Calculated properties

[derived from HSE06, and from the study of a defect (r2SCAN, against HSE06's band edges, with one trapped carrier's self-interaction removed), and from the study of a defect (r2SCAN, against HSE06's band edges)] hafnium titanate (C2/c), H interstitial: formation energy of H⁺ with the Fermi level at the H donor level = 2.03 eV